Simulation summary

According to r2SCAN, VCr (space group #74) has a density ρ of 6.79 g/cc.
According to PBEsol, tetragonal scheelite BiVO4 (+3% isotropic strain within the (110) plane) has a lowest zone-centre optic mode frequency (negative when imaginary) of 13.86 cm⁻¹, a ⟨ε∞⟩ of 6.968 and a mean long-wavelength refractive index of 2.640. As measured, unstrained BiVO4 (phase not stated) has a refractive index of 2.45 (at 670 nm, mean index).
According to r2SCAN+rVV10, a-Ge25Si22Se53 (remark: a learned potential made the glass; this method failed its lab check; its conductivities tend to be low) has an Allen-Feldman thermal conductivity at 600 K of 0.189 W/(m·K).
At the PET-OMAD-S (machine-learned potential) level, VW8Mo4 (space group #166) shows a mean atomic volume of 15.4 A^3/atom.
At the HSE06 level, the point defect Cu_Ca in fluorite CaF2 (sublattice concentration 1/8) shows a substitution energy E_sub of 7.57 eV.
At the HSE06 level, Ga2BP3 (space group #36) (-1.5% strain applied along the [010] axis) shows a calculated Eg (direct) of 2.289 eV.
At the r2SCAN+rVV10 level, a-(SnO2)0.639(In2O3)0.272(Ga2O3)0.088 (remark: a learned potential made the glass; this method failed its lab check; its conductivities tend to be low) shows an Allen-Feldman thermal conductivity at 100 K of 0.450 W/(m·K), an Allen-Feldman thermal conductivity at 150 K of 0.595 W/(m·K), an Allen-Feldman thermal conductivity at 200 K of 0.696 W/(m·K), an Allen-Feldman thermal conductivity at 250 K of 0.766 W/(m·K), an Allen-Feldman thermal conductivity at 400 K of 0.875 W/(m·K) and an Allen-Feldman thermal conductivity at 500 K of 0.908 W/(m·K).
At the r2SCAN level, Ba5Ta4O15 (space group #164) shows a ⟨V_Bader⟩(Ba) of 21.7 Å3, a ⟨V_Bader⟩(Ta) of 9.3 Å3 and a ⟨V_Bader⟩(O) of 13.3 Å3.